Calculated properties

Calculations on the (321) surface of CaCu3Ru4O12 [Im-3] with GGA-PBEsol yield a surface energy per unit area of 1.37 J m-2.